Simulation summary

- L21 GaCu2Sc: linear response in r²SCAN electron-phonon mass enhancement parameter λ 0.36